DFT results

Zn3CuCa (Cmcm, no. 63) by r2SCAN => mean Bader basin volume (Ca) 14.2 Å³, mean Bader basin volume (Cu) 19.4 Å³, mean Bader basin volume (Zn) 18.7 Å³
FeHf3Si3 (C2/m, no. 12) by r2SCAN => mean Bader basin volume (Hf) 14.4 Å³, mean Bader basin volume (Fe) 13.4 Å³, mean Bader basin volume (Si) 18.4 Å³
InPt3Ca3 (Cmcm, no. 63) by r2SCAN => mean Bader basin volume (Ca) 14.2 Å³, mean Bader basin volume (Pt) 31.5 Å³, mean Bader basin volume (In) 23.6 Å³
SnPd2Sr2 (C2/c, no. 15) by r2SCAN => mean Bader basin volume (Sr) 20.1 Å³, mean Bader basin volume (Pd) 27.7 Å³, mean Bader basin volume (Sn) 32.1 Å³